Formula & Symmetry & Functional & Result \\
\hline
tetragonal GST-124 & I$\bar{4}$m2 & DFT (PBEsol) & volume of the conventional unit cell (Z = 2) 429.5 Å³ \\
RaLuAcTiO6 & F-43m & PBE0 & volume of the conventional unit cell 566.4 Å³; number of atoms in the cell 40 \\
monoclinic Ti-Cr-Al compound Ti$_{6}$CrAl$_{5}$ & P2/m & DFT (r2SCAN) & volume of the conventional unit cell 188.2 Å³; number of formula units Z 1 \\
tetragonal Co-Pd compound Co$_{3}$Pd$_{5}$ & P4/mmm & r2SCAN+rVV10 & volume of the conventional unit cell 107.4 Å³; number of atoms in the cell 8; volume per atom 13.43 Å³ \\